compound & theory & result \\
\hline
P6/mmm MgB2(10-11) on F-43m ZnTe(110) & r²SCAN+rVV10 & smallest cross-interface atomic separation 2.05 Å; interfacial dipole -0.89 eV \\
PbS(100) (Fm3̄m)/6H SiC(101̄0) & r²SCAN+rVV10 & smallest cross-interface atomic separation 1.85 Å \\
PtSn(101̄1) (P6₃/mmc)/BaHCl(101) (P4/nmm) & r²SCAN+rVV10 & smallest cross-interface atomic separation 1.61 Å; interfacial dipole 0.79 eV \\
WN(101̄0) (P6̄m2)/GeO₂(100) (P4₂/mnm), coincidence cell 2 & r²SCAN+rVV10 & smallest cross-interface atomic separation 1.97 Å; interfacial dipole -0.841 eV \\
Ta₂Se₃(101̄) (P2₁/m)/HfO₂(101̄) (P2₁/c) & r²SCAN+rVV10 & smallest cross-interface atomic separation 2.12 Å; interfacial dipole 0.173 eV \\
Ba₂Nb₅O₉(001) (P4/mmm)/As₂Se₃(010) (P2₁/c) & r²SCAN+rVV10 & smallest cross-interface atomic separation 3.07 Å; interfacial dipole -2.50 eV \\
Fm-3m YH2(111) on P63/mmc La(0001) & r²SCAN+rVV10 & smallest cross-interface atomic separation 2.45 Å; contact potential difference V_CPD -0.55 eV \\
P4/mmm SrNb4O6(001) on P-43n Ag3PO4(100) & r²SCAN+rVV10 & smallest cross-interface atomic separation 2.31 Å; interfacial dipole -4.71 eV \\
Si₂N₂O(100) (Cmc2₁)/InGaZnO₄(112̄0) (R3m), coincidence cell 2 & r²SCAN+rVV10 & smallest cross-interface atomic separation 1.61 Å \\
P-62m TaN(11-20) on Imma Zn2SnO4(010) [spinel (110)] & r²SCAN+rVV10 & smallest cross-interface atomic separation 2.18 Å \\
Al(111) (Fm3̄m)/Nd₂O₃(0001) (P3̄m1) & r²SCAN+rVV10 & smallest cross-interface atomic separation 1.83 Å; interfacial dipole 1.06 eV \\
YSi₂(101̄1) (P6/mmm)/SnNb₂O₆(100) (C2/c) & r²SCAN+rVV10 & smallest cross-interface atomic separation 3.02 Å; interfacial dipole 0.10 eV \\
Im-3m K(100) on Pna21 BeSiN2(010) & r²SCAN+rVV10 & smallest cross-interface atomic separation 2.60 Å; interfacial dipole -2.22 eV \\
TiAl₃(001) (I4/mmm)/ZnTe(100) (F4̄3m) & r²SCAN+rVV10 & smallest cross-interface atomic separation 2.66 Å; interfacial dipole -1.43 eV \\
Au(111) (Fm3̄m)/GaAsO₄(0001) (P3₁21), coincidence cell 3 & r²SCAN+rVV10 & smallest cross-interface atomic separation 2.23 Å; interfacial dipole -0.870 eV \\
W₂B(101) (I4/mcm)/Cu₂HgSiTe₄(110) (I4̄2m) & r²SCAN+rVV10 & smallest cross-interface atomic separation 2.01 Å; interfacial dipole -0.41 eV \\
TaAs(101) (I4₁md)/BeO(112̄0) (P6₃mc) & r²SCAN+rVV10 & smallest cross-interface atomic separation 2.29 Å; interfacial dipole 0.757 eV \\
Nb₅Te₄(100) (I4/m)/PbTi₃O₇(100) (P2₁/m) & r²SCAN+rVV10 & smallest cross-interface atomic separation 2.21 Å; interfacial dipole 0.903 eV \\
ScS(100) (Fm3̄m)/Ga₂O₃(100) (C2/m) & r²SCAN+rVV10 & smallest cross-interface atomic separation 2.15 Å; interfacial dipole -1.14 eV \\
TiB₂(101̄1) (P6/mmm)/CdSnP₂(110) (I4̄2d) & r²SCAN+rVV10 & smallest cross-interface atomic separation 1.92 Å; interfacial dipole 0.06 eV \\
Cmcm ScGe2(010) on Pnma Ba3GeO(010) & r²SCAN+rVV10 & smallest cross-interface atomic separation 1.83 Å; interfacial dipole 3.10 eV \\
Os(101̄0) (P6₃/mmc)/BaZrO₃(100) (Pm3̄m) & r²SCAN+rVV10 & smallest cross-interface atomic separation 2.14 Å; interfacial dipole 1.34 eV \\
Fm-3m CoSi2(111) on P-3m1 CaMg2As2(0001) & r²SCAN+rVV10 & smallest cross-interface atomic separation 2.45 Å; interfacial dipole 2.57 eV \\
HoHg(110) (Pm3̄m)/GeS(001) (Pnma) & r²SCAN+rVV10 & smallest cross-interface atomic separation 2.61 Å; interfacial dipole -0.83 eV \\